## full-Heusler Ni<sub>2</sub>HfSn (space group Fm-3m)
rev-vdW-DF2 results
volume of the conventional unit cell: 243.0 Å³
number of atoms in the cell: 16

## Pd<sub>2</sub>Ni<sub>2</sub>AsP (space group P4mm)
r2SCAN results
volume of the conventional unit cell: 80.83 Å³
number of formula units Z: 1

## Ir2Si3Te3 (space group R-3)
r2SCAN+rVV10 results
volume of the conventional unit cell (hexagonal axes, 96 atoms): 2064 Å³

## Pd5InAs (space group P4/mmm)
r2SCAN results
volume of the conventional unit cell: 113.1 Å³
number of atoms in the cell: 7
volume per atom: 16.16 Å³

## RbBiSTe (space group R3m)
PBEsol results
volume of the conventional unit cell (hexagonal axes): 390.8 Å³
number of formula units Z: 3
volume per atom: 32.57 Å³

## LiMnRuBr<sub>6</sub> (space group R3)
r2SCAN+U+rVV10 results
volume of the conventional unit cell (hexagonal axes, Z = 3): 680.9 Å³
volume per atom: 25.22 Å³

## ordered CdS<sub>0.8</sub>Se<sub>0.2</sub> (space group R3m)
PET-MAD-S 1.6 (machine-learned potential) results
volume of the conventional unit cell (hexagonal axes): 780.5 Å³
number of atoms in the cell: 30
volume per atom: 26.02 Å³

## Ca2MgZnN (space group P4/mmm)
r2SCAN results
volume of the conventional unit cell: 102.1 Å³
number of formula units Z: 1

## ordered Cs<sub>0.75</sub>Rb<sub>0.25</sub>NaSe<sub>0.5</sub>Te<sub>0.5</sub> (space group I4mm)
PET-MAD-S 1.6 (machine-learned potential) results
volume of the conventional unit cell: 864.0 Å³
number of atoms in the cell: 24

## SrCaZr2O6 (space group Cmmm)
r2SCAN+rVV10 results
volume of the conventional unit cell (20 atoms): 269.6 Å³
volume per atom: 13.48 Å³

## ordered AlTlS<sub>0.5</sub>Se<sub>1.5</sub> (space group P3m1)
LDA results
volume of the conventional unit cell: 173.1 Å³
number of atoms in the cell: 8
volume per atom: 21.63 Å³

## TbNiGa4 (space group Cmcm)
r2SCAN results
volume of the conventional unit cell: 403.2 Å³
number of formula units Z: 4

## HgCd<sub>2</sub>STe<sub>2</sub> (space group C2)
LDA results
volume of the conventional unit cell (12 atoms): 317.9 Å³

## MgCdGe2O6 (space group R3)
PBEsol results
volume of the conventional unit cell (hexagonal axes, 30 atoms): 316.4 Å³

## La<sub>6</sub>Sb<sub>2</sub>AsTe<sub>3</sub> (space group C2/m)
r2SCAN+rVV10 results
volume of the conventional unit cell (Z = 2): 801.6 Å³

## infinite-layer SrCuO2 (space group P4/mmm)
PBEsol results
volume of the conventional unit cell (Z = 1): 52.06 Å³

## KV<sub>2</sub>O<sub>4</sub>(IO<sub>3</sub>)<sub>3</sub> (space group Ima2)
vdW-DF2 results
volume of the conventional unit cell (76 atoms): 1248 Å³
volume per atom: 16.42 Å³

## Ba<sub>3</sub>Ti<sub>3</sub>O<sub>6</sub>(BO<sub>3</sub>)<sub>2</sub> (space group P-62m)
r2SCAN results
volume of the conventional unit cell: 255.6 Å³
number of formula units Z: 1

## MgSiN<sub>2</sub> (space group R3m)
LDA results
volume of the conventional unit cell (hexagonal axes): 126.8 Å³
number of formula units Z: 3

## Mg<sub>2</sub>H<sub>2</sub>O<sub>3</sub> (space group P-3m1)
PET-OMAD-S+D3(BJ) (machine-learned potential) results
volume of the conventional unit cell (7 atoms): 57.09 Å³
volume per atom: 8.155 Å³

## TlAgHgTeSe (space group Pnma)
r2SCAN+rVV10 results
volume of the conventional unit cell (20 atoms): 565.0 Å³
volume per atom: 28.25 Å³

## La4Mg2PdGe3 (space group Immm)
r2SCAN results
volume of the conventional unit cell: 1042 Å³
number of formula units Z: 4

## Be<sub>2</sub>GaGe<sub>2</sub>N<sub>5</sub> (space group P2<sub>1</sub>)
r2SCAN results
volume of the conventional unit cell (Z = 4): 384.8 Å³
volume per atom: 9.620 Å³

## MgSnO2 (space group P4/nmm)
r2SCAN+rVV10 results
volume of the conventional unit cell: 135.9 Å³
number of atoms in the cell: 8

## FePtNi<sub>14</sub> (space group Amm2)
EAM (force field) results
volume of the conventional unit cell (32 atoms): 354.0 Å³
volume per atom: 11.06 Å³

## Pd<sub>6</sub>Cu<sub>5</sub>Sn (space group Cmmm)
r2SCAN results
volume of the conventional unit cell: 333.1 Å³
number of formula units Z: 2
volume per atom: 13.88 Å³

## L10 VRh
OFR2 results
volume of the conventional unit cell (2 atoms): 26.53 Å³

## ZrSnPtSe<sub>6</sub> (space group Cm)
rev-vdW-DF2 results
volume of the conventional unit cell: 432.6 Å³
number of formula units Z: 2

## diamond-cubic Ge
TPSS results
volume of the conventional unit cell (8 atoms): 190.1 Å³
volume per atom: 23.76 Å³

## Ru<sub>4</sub>GeSi (space group P-6m2)
MACE-MPA-0 (machine-learned potential) results
volume of the conventional unit cell: 82.28 Å³
number of formula units Z: 1
volume per atom: 13.71 Å³

## chalcopyrite In<sub>0.5</sub>Ga<sub>0.5</sub>P
HSE06 results
volume of the conventional unit cell: 365.8 Å³
number of atoms in the cell: 16
volume per atom: 22.86 Å³

## LiBiS2 (space group R-3m)
r2SCAN results
volume of the conventional unit cell (hexagonal axes, Z = 3): 258.4 Å³
volume per atom: 21.53 Å³